Crystal	Space group	Method	Heat capacity at constant volume (50 K) [J/(mol K)]	Heat capacity at constant volume (100 K) [J/(mol K)]	Heat capacity at constant volume (200 K) [J/(mol K)]	Heat capacity at constant volume (298 K) [J/(mol K)]	Heat capacity at constant volume (600 K) [J/(mol K)]	Heat capacity at constant volume (1000 K) [J/(mol K)]	lab value
Cu2KO4Y	P4/mmm, no. 123	r2SCAN	25.6	78.4	140.0	167.2	190.4	196.0	-
Bi2Ge3Te6	R3m, no. 160	r²SCAN+rVV10	155	231	262	268	273	274	-
CoCu2O3	Pmmn, no. 59	r²SCAN+U	19.2	54.0	100.2	122.4	141.6	146.4	-
AgO3Sb	C2/m, no. 12	r2SCAN	25.0	47.0	78.0	96.5	116.0	121.5	-
CsO6Se2Y	Pa-3, no. 205	r2SCAN	62	116	170	198	232	243	-
SrZnO2	P3121	r2SCAN	20.8	45.2	72.8	84.4	95.2	98.0	-
Ag2S	P2_12_12, no. 18	r²SCAN+rVV10	35.4	54.3	67.5	71.4	73.8	74.4	Ag2S (alpha, orthorhombic, P21/c): heat capacity 76.53 J/(mol K) (298 K)
NiO3Si	C2/c, no. 15	r²SCAN+U	9.0	30.0	63.0	83.0	109.0	118.5	-
fluorite-type PtSn2	-	r2SCAN	35.7	60.0	70.5	72.9	74.4	74.7	-
NaSm3GeS7	P63	r2SCAN	70	162	246	272	293	296	-
Fe3GeZr2	P6_3/mmc, no. 194	r2SCAN	25.8	83.4	127.2	138.6	147.0	148.8	-
HfSrTe3	C2/m, no. 12	r²SCAN+rVV10	65.5	103.0	118.5	122.0	124.0	124.5	-
Cu3O12V4Y	C2/m, no. 12	r²SCAN+U	42	142	306	390	466	486	-
MgMnTeO6	P312	r²SCAN+U	12.6	47.7	115.2	157.5	203.4	216.0	-
β-Mg2Si	-	r2SCAN	8.7	33.6	59.1	67.2	72.9	74.1	heat capacity 70.29 J/(mol K) (290 to 373 K)
ordered In0.75Ga0.25Sb	I-42m, no. 121	r²SCAN+rVV10	21.8	37.4	46.0	48.0	49.4	49.8	-
CuAlHfS4	Imma	r2SCAN	37.1	86.1	138.6	156.1	169.4	172.9	-
SrPO3F	P21/c	r2SCAN	24.0	54.6	86.4	105.0	132.0	142.2	-
chalcopyrite-type BeP2Si	-	r2SCAN	5.6	24.0	56.0	74.4	92.0	96.8	-
As2Be	P2_1/c, no. 14	r2SCAN	12.9	31.2	51.9	61.8	71.1	73.5	-
La2OSeF2	P63/m	r2SCAN	33.6	79.2	121.2	135.0	145.8	148.2	-
CaMg2N4W	Pmn2_1, no. 31	r2SCAN	18.4	53.6	112.0	144.8	181.6	192.8	-
MgSiO3 post-perovskite	Cmcm	r2SCAN	3.0	17.0	53.5	80.0	110.0	119.0	MgSiO3 (enstatite, Pbca): heat capacity 82.5 J/(mol K) (300 K)
ordered TiGe0.5Si1.5	C222_1, no. 20	r2SCAN	6.9	29.7	56.4	65.4	72.3	73.8	-